Calculated properties

AgAlTe2 (space group I-42d), temperature: 600, bands: hse06, carriers: holes, doping: 19 by AMSET without the carriers' screening of phonons (r2SCAN's bands fitted to HSE06's, with spin-orbit coupling) → p-type Seebeck coefficient S (10¹⁹ cm⁻³, 600 K, AMSET) 356 μV K⁻¹, AMSET power factor S²σ at optimal hole doping at 600 K 16.2 μW/(cm K²), AMSET best-axis power factor S²σ at optimal hole doping at 600 K 17.0 μW/(cm K²), p-type power factor anisotropy at 600 K (AMSET, best-axis peak over worst-axis value at the same doping) 1.2, peak p-type ZT at 600 K with an assumed lattice thermal conductivity 0.54